First-principles data

stannite Cu2ZnGeS4 by r2SCAN50 → unit-cell volume 299.6 Å³, number of formula units Z 2, volume per atom 18.72 Å³
Na9 P1 Te3 (Pm-3m) by PBEsol+D3(BJ) → cell volume (13 atoms) 345.3 Å³, volume per atom 26.56 Å³